Calculated properties

MgS [F-43m] by MACE-MPA-0 (machine-learned potential) -> unit-cell volume (8 atoms) 185.9 Å³, volume per atom 23.23 Å³
cadmium silicon diphosphide chalcopyrite by BLYP -> cell volume V 370.0 Å³, number of formula units Z 4, volume per atom 23.13 Å³
Cu2MgTcO4 [C2/c] by r²SCAN -> volume of the unit cell 373.4 Å³, number of formula units Z 4
LiSiNO [R3m] by GGA-PBEsol -> unit cell volume (hexagonal axes) 114.2 Å³, number of formula units Z 3
CuPt$_2$F$_{12}$ [P$\bar{1}$] by r2SCAN+U+rVV10 -> unit cell volume (Z = 1) 183.2 Å³
ZrAg$_3$ [P6$_3$/mmc] by r2SCAN+SOC -> cell volume V 148.9 Å³, number of formula units Z 2
NiAu2 [C2/m] by r²SCAN (remark: doubtful) -> volume of the unit cell 182.8 Å³, number of atoms in the cell 12
CsRbNaP [P63mc] by GGA-PBEsol -> unit-cell volume 281.3 Å³, number of formula units Z 2, volume per atom 35.16 Å³
Ga$_2$AsTe [P6$_3$/mmc] by MS0 -> volume of the unit cell 171.5 Å³, number of formula units Z 2, volume per atom 21.44 Å³
TiRuNiSi2 [I-4m2] by DFT-LDA -> unit cell volume 133.8 Å³, number of atoms in the cell 10
ScZrNO2 [I212121] by r²SCAN -> volume of the conventional unit cell 250.8 Å³, number of formula units Z 4
BaY$_2$O$_4$ (barium yttrium oxide) [Pnma] by r2SCAN+rVV10 -> unit cell volume (28 atoms) 432.3 Å³
Cs$_2$AgBiSb$_2$ [P$\bar{4}$m2] by RPBE -> unit cell volume (6 atoms) 260.0 Å³, volume per atom 43.33 Å³
InAlO$_3$ [R32] by r²SCAN -> unit cell volume (hexagonal axes) 316.8 Å³, number of formula units Z 6
Rb$_2$CdF$_4$ [I4/mmm] by GGA-PBEsol -> volume of the unit cell (14 atoms) 268.9 Å³
TiNbCN [I$\bar{4}$m2] by PET-MAD-S 1.6 (machine-learned potential) -> volume of the conventional unit cell 168.8 Å³, number of atoms in the cell 16
hexagonal vanadium diboride by optB86b-vdW -> unit cell volume (Z = 1) 23.44 Å³, volume per atom 7.812 Å³
Na$_9$H$_4$F$_5$ [Immm] by HSE06+D3 -> unit cell volume 435.2 Å³, number of formula units Z 2, volume per atom 12.09 Å³
Sn$_2$BiSbSe$_5$ [Cm] by GGA-PBEsol -> volume of the unit cell (Z = 2) 504.5 Å³
Ba$_3$HfSn$_2$O$_9$ [P4/mmm] by r²SCAN -> volume of the conventional unit cell (15 atoms) 213.6 Å³
HgZn4Se4Te [Imm2] by PET-OMAD-S (machine-learned potential) -> volume of the conventional unit cell 493.2 Å³, number of formula units Z 2
orthorhombic perovskite ytterbium orthochromite by HSE -> cell volume V 213.4 Å³, number of atoms in the cell 20, volume per atom 10.67 Å³
orthorhombic barium dibromide [Pnma] by r2SCAN+rVV10 -> cell volume (Z = 4) 402.7 Å³
C$_7$H$_3$Br$_2$NO [P$\bar{1}$] by r2SCAN+rVV10 -> cell volume V (56 atoms) 749.3 Å³, volume per atom 13.38 Å³
ZrSi$_2$C$_3$ [Pmm2] by GGA-PBEsol -> volume of the conventional unit cell (12 atoms) 145.8 Å³
Ge$_2$C$_3$ [R3m] by optPBE-vdW -> volume of the unit cell (hexagonal axes, Z = 6) 334.6 Å³, volume per atom 11.15 Å³
MoIr3Al2 [P4/mmm] by r²SCAN -> unit cell volume 83.29 Å³, number of atoms in the cell 6
ordered In$_{0.75}$Al$_{0.25}$P [Pm] by PET-OMat-S+D3(BJ) (machine-learned potential) -> cell volume 192.6 Å³, number of atoms in the cell 8, volume per atom 24.08 Å³
SrAg$_2$SnSi [I4mm] by PET-OMAD-S (machine-learned potential) -> unit cell volume (Z = 2) 220.0 Å³, volume per atom 22.00 Å³
Ti2Ni2Cu3 [C2/m] by r²SCAN -> unit cell volume (14 atoms) 173.5 Å³
Cu$_5$Mg [R32] by r2SCAN+SOC -> unit cell volume (hexagonal axes) 223.0 Å³, number of formula units Z 3
W$_2$MoS$_9$ [Cmmm] by PET-OMAD-S (machine-learned potential) -> unit cell volume (Z = 2) 647.8 Å³